Calculated properties

Crystal & Space group & System & Functional & Result \\
\hline
SnS with 50% SnSe, doped with 10^17 cm⁻³ Na, grown at 625 °C with anion share 1 & - & - & r²SCAN & log10 of the holes per cm³ 20.28; log10 of the compensating charge per cm³ 14.62; log10 of the solubility per cm³ 20.61; supersaturation -0.762 eV \\
SiO2 & I4_1/amd & - & AM05 & energy relative to the rutile structure 56.16 meV/atom \\
D022 Al3Ti & - & +1.5% biaxial strain in (001), no Poisson relaxation & DFT (PBE) & lowest optical phonon at the zone centre (negative if imaginary) 191.1 cm⁻¹ \\
NiAsP & P2_13 & - & r²SCAN, from the optical spectrum & plasma energy of the free electrons 1.65 eV \\